{"formula": "tetragonal Li4OCl2", "sg": "I4/mmm", "xc": "DFT-r2SCAN", "O-site V_zz [×10²¹ V/m²]": 0.144, "electric field gradient asymmetry η at the oxygen nucleus": 0.00, "absolute value of the nuclear quadrupole coupling constant of oxygen [MHz]": 0.089, "highest ν_NQR(O) [MHz]": 0.027, "Cl-site V_zz [×10²¹ V/m²]": 0.052, "electric field gradient asymmetry η at the chlorine nucleus": 0.00}
{"formula": "monoclinic PuRbGeTe3", "sg": "P2_1/m", "xc": "r²SCAN+rVV10", "Rb-site V_zz [×10²¹ V/m²]": -1.96, "electric field gradient asymmetry η at the rubidium nucleus": 0.15, "absolute value of the nuclear quadrupole coupling constant of rubidium [MHz]": 6.34, "highest ν_NQR(Rb) [MHz]": 3.18, "Ge-site V_zz [×10²¹ V/m²]": -6.97, "electric field gradient asymmetry η at the germanium nucleus": 0.42}
{"formula": "monoclinic NiLa2Sr", "sg": "C2/m", "xc": "DFT-r2SCAN", "Sr-site V_zz [×10²¹ V/m²]": -3.52, "electric field gradient asymmetry η at the strontium nucleus": 0.15, "absolute value of the nuclear quadrupole coupling constant of strontium [MHz]": 25.9, "highest ν_NQR(Sr) [MHz]": 4.32, "La-site V_zz [×10²¹ V/m²]": 6.41, "electric field gradient asymmetry η at the lanthanum nucleus": 0.80}
{"formula": "CaAg6Ga6", "sg": "Immm", "xc": "DFT-r2SCAN", "Ca-site V_zz [×10²¹ V/m²]": 0.33, "electric field gradient asymmetry η at the calcium nucleus": 0.03, "absolute value of the nuclear quadrupole coupling constant of calcium [MHz]": 0.322, "highest ν_NQR(Ca) [MHz]": 0.069}
{"formula": "tetragonal Al3GaBa", "sg": "I4mm", "xc": "DFT-r2SCAN", "Ba-site V_zz [×10²¹ V/m²]": 3.97, "electric field gradient asymmetry η at the barium nucleus": 0.00, "absolute value of the nuclear quadrupole coupling constant of barium [MHz]": 22.6, "highest ν_NQR(Ba) [MHz]": 11.3, "Ga-site V_zz [×10²¹ V/m²]": -0.19, "electric field gradient asymmetry η at the gallium nucleus": 0.00}
{"formula": "hexagonal GaTi4GeN2", "sg": "P-6m2", "xc": "DFT-r2SCAN", "Ga-site V_zz [×10²¹ V/m²]": -14.8, "electric field gradient asymmetry η at the gallium nucleus": 0.00, "absolute value of the nuclear quadrupole coupling constant of gallium [MHz]": 61.0, "highest ν_NQR(Ga) [MHz]": 30.5, "Ge-site V_zz [×10²¹ V/m²]": -19.6, "electric field gradient asymmetry η at the germanium nucleus": 0.00}
{"formula": "tetragonal MgLaSi", "sg": "P4/nmm", "xc": "DFT-r2SCAN", "La-site V_zz [×10²¹ V/m²]": 6.67, "electric field gradient asymmetry η at the lanthanum nucleus": 0.00, "absolute value of the nuclear quadrupole coupling constant of lanthanum [MHz]": 33.2, "highest ν_NQR(La) [MHz]": 7.12, "Mg-site V_zz [×10²¹ V/m²]": -0.50, "electric field gradient asymmetry η at the magnesium nucleus": 0.00}
{"formula": "tetragonal Y2La2Si2O", "sg": "I4/mmm", "xc": "DFT-r2SCAN", "Si-site V_zz [×10²¹ V/m²]": -0.82, "electric field gradient asymmetry η at the silicon nucleus": 0.00, "O-site V_zz [×10²¹ V/m²]": 3.50, "electric field gradient asymmetry η at the oxygen nucleus": 0.00, "absolute value of the nuclear quadrupole coupling constant of oxygen [MHz]": 2.17, "highest ν_NQR(O) [MHz]": 0.650}